DFT results

Within r2SCAN meta-GGA, Zr4SnC2 (zirconium tin carbide) (Cmcm) is found to have a mean Bader basin volume (Zr) of 14.9 Å³, a mean Bader basin volume (Sn) of 30.0 Å³ and a mean Bader basin volume (C) of 16.0 Å³.
the Sc-Mg-Rh compound Sc11Mg9Rh4 (Cmmm) was studied in r2SCAN meta-GGA, where its mean Bader basin volume (Sc) equals 15.3 Å³, its mean Bader basin volume (Mg) equals 19.7 Å³ and its mean Bader basin volume (Rh) equals 36.6 Å³.